DFT results

Compound  Space group  Method  Hyperbolic bandwidth [eV]  Metric chroma (C*)  Lightness L*  a*  b* value  Minimum plasma energy over polarizations [eV]
monoclinic Th<sub>2</sub>Te<sub>5</sub>  C2/m  r2SCAN+D4  0.84  10  63  4  -9  0.31